BeZnSnGeAs4 in #82 was studied in HSE06 with spin-orbit coupling, where its density-of-states mass of the n side's electrons equals 0.57 mₑ and its theoretical excess of its least direct gap over that gap equals 0.04 eV.